Calculations on orthorhombic Cd3CaO4 (Cmmm) ((001) biaxial strain, ε∥ = +1%, ε⊥ = 0) with optB88-vdW yield an energy relative to the unstrained cell of 2.561 meV/atom and a mean in-plane stress, positive in tension of 2.893 GPa.